DFT results

At the PET-MAD, harmonic, at constant volume, on a structure that the potential relaxed and DFT didn't level, ordered Sc0.75In0.25N in P4/nmm shows a harmonic vibrational heat capacity at T = 298 K using a machine-learning force field (MLFF) of 38.8 J/(mol K).